First-principles data

Pd4Zn2CdSn (P4/mmm) / r²SCAN+SOC / cell volume (Z = 1): 125.8 Å³ / volume per atom: 15.73 Å³
Ga4Sb3As7 (R3) / MACE-MPA-0 (machine-learned potential) / cell volume (hexagonal axes): 1150 Å³ / number of formula units Z: 3 / volume per atom: 27.38 Å³
GaSn2I5 (I4/mcm) / r²SCAN+rVV10 / cell volume: 1138 Å³ / number of atoms in the cell: 32
rock salt NaBr / r2SCAN meta-GGA / cell volume (Z = 4): 210.4 Å³
Ca2AlTaO6 (Fm-3m) / SevenNet-0+D3(BJ) (machine-learned potential) / cell volume: 454.9 Å³ / number of atoms in the cell: 40
NpNi2Ge2 (I4/mmm) / DFT-LDA (remark: not the ground state) / cell volume (10 atoms): 150.9 Å³ / volume per atom: 15.09 Å³
LaHfP2 (R-3m) / r²SCAN-L / cell volume (hexagonal axes): 262.7 Å³ / number of atoms in the cell: 12
NbW (Pm-3m) / DFT-LDA / cell volume: 32.44 Å³ / number of formula units Z: 1 / volume per atom: 16.22 Å³